| Compound | Space group | Functional | Result |
|---|---|---|---|
| KSrScBr6 | No. 163 | r²SCAN+rVV10 | conventional cell volume 631.6 Å³; number of atoms in the cell 18 |
| hexagonal-diamond germanium | - | GGA-PBE | volume of the conventional unit cell 95.76 Å³; number of atoms in the cell 4 |
| Cs2Hg2ZnTe4 | No. 72 | r²SCAN+rVV10 | cell volume V 1317 Å³; number of atoms in the cell 36 |
| Laves phase CsBi2 | No. 227 | GGA-PBE | cell volume 956.9 Å³; number of formula units Z 8 |
| MnTaN2 | No. 63 | r²SCAN | unit cell volume 164.0 Å³; number of formula units Z 4 |
| RbMnZrSe3 | No. 63 | r²SCAN+rVV10 | unit cell volume (Z = 4) 622.1 Å³; volume per atom 25.92 Å³ |
| Cs2CdHgCl6 | No. 225 | RPBE | unit cell volume 1266 Å³; number of formula units Z 4 |
| YMg2Ag3 | No. 123 | r²SCAN | volume of the conventional unit cell (6 atoms) 120.0 Å³ |